r2SCAN predicts that lithium nitridoferrate(II) (#2) has a Li-projected mean phonon frequency of 389 cm^-1, a Fe-projected mean phonon frequency of 229 cm^-1 and a N-projected mean phonon frequency of 439 cm^-1.
r2SCAN gives C2A (#69) a Ca-projected mean phonon frequency of 242 cm^-1, an Al-projected mean phonon frequency of 432 cm^-1 and an O-projected mean phonon frequency of 456 cm^-1.
r2SCAN predicts that PdBi$_{2}$CaO$_{6}$ (#146) has a Ca-projected mean phonon frequency of 257 cm^-1, a Bi-projected mean phonon frequency of 93 cm^-1, a Pd-projected mean phonon frequency of 261 cm^-1 and an O-projected mean phonon frequency of 377 cm^-1.
r2SCAN+rVV10 predicts that Sr$_{3}$P$_{2}$S$_{8}$ (#167) has a Sr-projected mean phonon frequency of 107 cm^-1, a P-projected mean phonon frequency of 411 cm^-1 and a S-projected mean phonon frequency of 239 cm^-1.
r2SCAN predicts that ZnAgPS$_{4}$ (#33) has an Ag-projected mean phonon frequency of 70 cm^-1, a Zn-projected mean phonon frequency of 140 cm^-1, a P-projected mean phonon frequency of 398 cm^-1 and a S-projected mean phonon frequency of 259 cm^-1.
r2SCAN+rVV10 gives CaMn8S16 (P-3m1) a Ca-projected mean phonon frequency of 168 cm^-1, a Mn-projected mean phonon frequency of 221 cm^-1 and a S-projected mean phonon frequency of 236 cm^-1.
r2SCAN+U gives PtMnGeO$_{6}$ (#163) a Mn-projected mean phonon frequency of 295 cm^-1, a Pt-projected mean phonon frequency of 209 cm^-1, a Ge-projected mean phonon frequency of 268 cm^-1 and an O-projected mean phonon frequency of 499 cm^-1.
r2SCAN+rVV10 gives MgCa$_{2}$As$_{2}$ (#36) a Ca-projected mean phonon frequency of 167 cm^-1, a Mg-projected mean phonon frequency of 253 cm^-1 and an As-projected mean phonon frequency of 142 cm^-1.